| compound | symmetry | method | remark | result |
|---|---|---|---|---|
| monoclinic PtCu2Ho2Ba3O10 | #12 | r2SCAN+U | - | net magnetisation without the 4f contribution 0.00 μB per formula unit |
| triclinic V3Zn2O8 | #1 | r2SCAN+U and HSE06 | signs depend on the cell's orientation | piezoelectric coefficient d31 1.4 pC/N; piezoelectric coefficient d32 1.4 pC/N; piezoelectric coefficient d33 -1.6 pC/N; piezoelectric coefficient d34 -0.1 pC/N; piezoelectric coefficient d35 -5.0 pC/N; piezoelectric coefficient d36 0.5 pC/N |
| P-3m1 HfS2(0001)/P63/mmc GaSe(0001) interface | - | r2SCAN+rVV10 | - | interfacial work of separation 0.274 J/m²; d_min (film–substrate) 3.79 angstrom; interfacial dipole 0.00748 eV |
| orthorhombic Sc4BaS6 | #63 | r2SCAN meta-GGA | - | ħω_p (intraband, unscreened) 2.52 eV; lowest unscreened intraband plasma energy over electric-field directions 1.14 eV; lowest bulk plasmon energy 1.45 eV; transparency window width above the plasmon energy 0.00 eV; absorptance averaged over the solar spectrum in the opaque limit 69 %; visible light transmittance of a 10 nm film 84 % |